Computed values

LDA predicts that Cr₂GaC MAX phase has a net moment of 0.00 μB/atom.
r2SCAN+rVV10 gives tetragonal GeSe₄ (space group P-4, #81) a net moment of 0.00 μB/atom.
r2SCAN predicts that monoclinic Fe₂Pd₈Zn (space group C2/m, #12) has a net moment of 0.78 μB/atom.
r2SCAN+rVV10 gives cubic CaTl₃ (space group Pm-3m, #221) a net moment of 0.00 μB/atom.
PBEsol predicts that orthorhombic Mn₃P (space group Cmcm, #63) has a net moment of 0.34 μB/atom.
LDA+U predicts that Cs2FeF5 (space group P4/mmm) has a net moment of 0.00 μB/atom.
r2SCAN+U gives trigonal BaCdCoF₆ (space group P-31c, #163) a net moment of 0.33 μB/atom.
HSE06+D3 predicts that monoclinic Mg₃RuI₈ (space group P2/m, #10) has a net moment of 0.00 μB/atom.
r2SCAN predicts that monoclinic Ba₂CaMg₂ (space group P2₁/m, #11) has a net moment of 0.04 μB/atom.
r2SCAN predicts that orthorhombic CuGa₂Si₂N₅ (space group Pna2₁, #33) has a net moment of 0.00 μB/atom.
r2SCAN+rVV10 gives SbSiTe3 (space group R-3) a net moment of 0.00 μB/atom.
r2SCAN+U+rVV10 predicts that BaCoBr4 (space group I41/amd) has a net moment of 0.00 μB/atom.